DFT results

| Formula | Space group | Case | Functional | Remark | Result |
|---|---|---|---|---|---|
| Ca2GeSe4(100) surface | Pnma | against: water | band alignment (HSE06, as a correction to r2SCAN+rVV10) | about 0.6 eV more on a face of like energy | band-edge margin for hydrogen production at pH 7 with the HSE06 hybrid functional -0.16 eV; HSE06 limiting driving force for water splitting at pH 7 on the most stable surface -0.16 eV |
| CaMgO12Pb2Te2(0001) surface | P-3 | against: water | band alignment (HSE06, as a correction to r2SCAN+rVV10) | - | band-edge margin for hydrogen production at pH 7 with the HSE06 hybrid functional -3.00 eV; OER driving force of photogenerated holes at pH 7 from HSE06 4.90 eV; limiting margin by which the HSE06 band edges straddle the water redox potentials at pH 7 -3.00 eV |